Simulation summary

r2SCAN+rVV10 predicts that AgCsTeS3 (space group #198) has a cell volume (Z = 4) of 786.2 Å³.